Computed values

* VW4Ge3 [I4/mcm, tetragonal]: PET-OMAD-S (machine-learned potential) shear modulus (Hill average) 109.1 GPa, Young's modulus (Hill average) 283.1 GPa, elastic constant C11 407.2 GPa, elastic constant C12 177.0 GPa, elastic constant C13 144.1 GPa, elastic constant C33 364.8 GPa
* ZrSe2 [R-3m], on the lattice of SnSe2: DFT-LDA shear modulus (Hill average) 18.28 GPa, Young's modulus (Hill average) 46.68 GPa, elastic constant C11 101.9 GPa, elastic constant C12 18.82 GPa, elastic constant C13 14.18 GPa
* ordered NaCdAs0.5P0.5 [P-4m2, tetragonal]: PET-OMAD-S (machine-learned potential) shear modulus (Hill average) 25.77 GPa, Young's modulus (Hill average) 64.82 GPa, elastic constant C11 78.83 GPa, elastic constant C12 29.84 GPa, elastic constant C13 25.24 GPa, elastic constant C33 83.18 GPa
* ordered ScAuSn0.25Ge0.75 [P-43m, cubic]: DFT (PBEsol) shear modulus (Hill average) 46.14 GPa, Young's modulus (Hill average) 120.9 GPa, highest zone-centre vibration of the computed cell 255.4 cm⁻¹, energy of mixing from ScAuSn and ScAuGe in the F-43m structure 10.60 meV/atom, Poisson's ratio (Hill average) 0.310, longitudinal speed of sound in a polycrystal 4.355 km/s
* Zn6SSe4Te [P3m1, trigonal]: Stillinger-Weber (force field) shear modulus (Hill average) 33.22 GPa, Young's modulus (Hill average) 87.53 GPa, elastic constant C11 138.5 GPa, elastic constant C12 65.27 GPa, elastic constant C13 50.24 GPa, elastic constant C33 116.2 GPa
* SrLaZn2Si2 [P-3m1, trigonal]: DFT (PBEsol) shear modulus (Hill average) 48.75 GPa, Young's modulus (Hill average) 117.7 GPa, elastic constant C11 156.9 GPa, elastic constant C12 31.30 GPa, elastic constant C13 36.90 GPa, elastic constant C33 93.30 GPa
* ordered Cd0.25Zn0.75Se [P-4m2, tetragonal]: BLYP shear modulus (Hill average) 20.14 GPa, Young's modulus (Hill average) 53.70 GPa, elastic constant C11 89.62 GPa, elastic constant C12 25.59 GPa, elastic constant C13 45.04 GPa
* MgAgZn2 [I4/mmm]: PET-MAD-S 1.6 (machine-learned potential) shear modulus (Hill average) 19.94 GPa, Young's modulus (Hill average) 54.86 GPa, elastic constant C11 91.76 GPa, elastic constant C12 72.06 GPa, elastic constant C13 63.78 GPa, elastic constant C33 83.75 GPa
* CoPtPdNi [P2/m, monoclinic]: EAM (force field) shear modulus (Hill average) 60.79 GPa, Young's modulus (Hill average) 166.3 GPa, Poisson's ratio (Hill average) 0.367, longitudinal speed of sound in a polycrystal 4.643 km/s, transverse speed of sound in a polycrystal 2.125 km/s, elastic Debye temperature 303.8 K
* InAl3N3P [Pm, monoclinic]: PET-OMAD-S (machine-learned potential) shear modulus (Hill average) 61.82 GPa, Young's modulus (Hill average) 161.0 GPa, Poisson's ratio (Hill average) 0.302, Vickers hardness (empirical estimate) 9.334 GPa, longitudinal speed of sound in a polycrystal 7.323 km/s, transverse speed of sound in a polycrystal 3.899 km/s
* KCd2AlS4 [I-42m, tetragonal]: PET-OMat-S+D3(BJ) (machine-learned potential) shear modulus (Hill average) 14.41 GPa, Young's modulus (Hill average) 38.72 GPa, elastic constant C11 97.57 GPa, elastic constant C12 52.44 GPa, elastic constant C13 35.38 GPa, elastic constant C33 30.61 GPa
* Zn2Cd4Te5Se [Cm, monoclinic]: Stillinger-Weber (force field) shear modulus (Hill average) 21.70 GPa, Young's modulus (Hill average) 56.62 GPa, highest zone-centre vibration of the computed cell 284.2 cm⁻¹, energy of mixing from Cd6Te5Se and Zn6Te5Se in the Cm structure 6.143 meV/atom, Poisson's ratio (Hill average) 0.304, longitudinal speed of sound in a polycrystal 3.647 km/s